First-principles data

formula & symmetry & system & functional & remark & result \\
\hline
Tl3ThF7 & Cm & - & DFT (r2SCAN) & - & principal EFG component V_zz at the Th site 5.60 ×10²¹ V/m²; η of the EFG at Th 0.48; unsigned quadrupole coupling constant (QCC) of Th 421 MHz; maximum thorium nuclear quadrupole resonance (NQR) frequency 121 MHz \\
FePd9Cu2 & P4/mmm & - & DFT (r2SCAN) & - & mean Bader basin volume V_Bader of Fe 10.5 Å³; mean Bader basin volume V_Bader of Pd 15.3 Å³; mean Bader basin volume V_Bader of Cu 11.3 Å³ \\
trigonal Bi2In2Te5 & P-3m1, No. 164 & - & r2SCAN+rVV10 & - & formation energy -0.27 eV atom⁻¹ \\
monoclinic CsGaS3 & P2_1/c, No. 14 & - & r2SCAN+rVV10 & - & Cs-projected mean phonon frequency 49 cm⁻¹; Ga-projected mean phonon frequency 188 cm⁻¹; S-projected mean phonon frequency 237 cm⁻¹ \\
hexagonal Zr2TiAl3 & P6_3/mmc, No. 194 & - & DFT (r2SCAN) & - & principal EFG component V_zz at the Zr site 3.05 ×10²¹ V/m²; η of the EFG at Zr 0.00; unsigned quadrupole coupling constant (QCC) of Zr 13.0 MHz; maximum zirconium nuclear quadrupole resonance (NQR) frequency 3.89 MHz; principal EFG component V_zz at the Ti site 3.45 ×10²¹ V/m²; η of the EFG at Ti 0.00 \\
SiPN3 & P21 & - & DFT (r2SCAN) & signs depend on the cell's orientation & ionic Pockels tensor component r22^ion -0.47 pm/V; ionic Pockels tensor component r43^ion 0.05 pm/V; ionic Pockels tensor component r32^ion 0.08 pm/V; ionic Pockels tensor component r12^ion 0.11 pm/V; ionic Pockels tensor component r61^ion 0.00 pm/V; ionic Pockels tensor component r41^ion -0.09 pm/V \\
hexagonal Mn3Pb & P6_3/mmc, No. 194 & - & DFT-PBEsol & - & mean density of states in a window of roughly ±0.2 eV centred on E_F 1.333 states/eV per atom; spin polarisation in the vicinity of the Fermi level 37.40 %; Voigt–Reuss–Hill shear modulus 59.05 GPa; isotropic Young's modulus in the Voigt–Reuss–Hill (VRH) scheme 154.4 GPa; second-order elastic constant C11 191.8 GPa; second-order elastic constant C12 88.34 GPa \\
rhombohedral LaMgPdAg & R3m, No. 160 & - & DFT (r2SCAN) & - & unsigned quadrupole coupling constant (QCC) of Mg 11.6 MHz; maximum magnesium nuclear quadrupole resonance (NQR) frequency 3.48 MHz; principal EFG component V_zz at the Pd site 7.91 ×10²¹ V/m²; η of the EFG at Pd 0.00; unsigned quadrupole coupling constant (QCC) of Pd 126 MHz; maximum palladium nuclear quadrupole resonance (NQR) frequency 37.9 MHz \\
glassy ZrSiO4 & - & H dopant on an O site & hybrid DFT (HSE06) & this method missed its lab check; a learned potential made the glass; only 3 of 6 sites gave a value & site-to-site standard deviation of the vertical transition level (0 → +1) relative to the valence band maximum 0.82 eV; site-to-site standard deviation of the vertical transition level (-1 → 0) relative to the valence band maximum 0.45 eV \\
LaMn2BSi2 & P4/mmm & neutral Si-on-B antisite, 24-atom cell & DFT (r2SCAN) & - & average outward relaxation of the first-neighbor shell around the defect 0.126 Å; greatest distance moved by any host atom 0.126 Å \\
monoclinic PmP3O9 & Cc, No. 9 & - & DFT (r2SCAN) & - & conduction-band effective mass 0.57 m_e \\
orthorhombic CaLa2Se4 & Cmcm, No. 63 & - & r2SCAN+rVV10 & - & DOS effective mass m_d* of the conduction band 1.0 m_e; N_C (300 K) 2.5e+19 per cm³; energy distance from the lowest conduction band to the next 0.00 eV; effective mass (holes) 0.99 m_e; hole DOS effective mass 2.5 m_e; effective density of states at the valence band edge at 300 K 9.8e+19 per cm³ \\